When Nb$_3$Ga$_2$ (space group P4/mbm, No. 127) is calculated with PBEsol, fully quasi-harmonic, the average linear CTE at 300 K from full quasi-harmonic PBEsol calculations is 7.4 10⁻⁶/K.

We ran DFT-PBEsol on VRh$_2$Al$_2$ (space group P4mm, No. 99) and found that its average linear CTE at 300 K from full quasi-harmonic PBEsol calculations is 9.0 10⁻⁶/K and its magnitude ratio of negative to positive mode contributions to the CTE at 300 K (PBEsol) is 0.0 %.

When Al$_4$CS$_4$ (space group I$\bar{4}$, No. 82) is calculated with DFT-PBEsol, the average linear CTE at 300 K from full quasi-harmonic PBEsol calculations is 5.7 10⁻⁶/K and the magnitude ratio of negative to positive mode contributions to the CTE at 300 K (PBEsol) is 1 %.

We ran DFT-PBEsol on Sc$_3$B$_2$N$_3$ (space group Cmmm, No. 65) and found that its average linear CTE at 300 K from full quasi-harmonic PBEsol calculations is 7.7 10⁻⁶/K and its magnitude ratio of negative to positive mode contributions to the CTE at 300 K (PBEsol) is 0.0 %.

When InTe (space group Fm-3m) is calculated with PBEsol, fully quasi-harmonic, the average linear CTE at 300 K from full quasi-harmonic PBEsol calculations is 23.5 10⁻⁶/K.

When Sr4LaRh6P6 (space group Im-3m) is calculated with DFT-PBEsol, the average linear CTE at 300 K from full quasi-harmonic PBEsol calculations is 11.0 10⁻⁶/K and the magnitude ratio of negative to positive mode contributions to the CTE at 300 K (PBEsol) is 0.0 %.

We ran DFT-PBEsol on NaMgTlPb (space group F$\bar{4}$3m, No. 216) and found that its average linear CTE at 300 K from full quasi-harmonic PBEsol calculations is 35.5 10⁻⁶/K, its magnitude ratio of negative to positive mode contributions to the CTE at 300 K (PBEsol) is 0.0 % and its adiabatic dT/dP at T = 300 K (DFT-PBEsol) is 16.2 K/GPa.

We ran PBEsol, fully quasi-harmonic on Na$_2$ZrGe$_2$O$_7$ (space group P$\bar{1}$, No. 2) and found that its average linear CTE at 300 K from full quasi-harmonic PBEsol calculations is 10.4 10⁻⁶/K.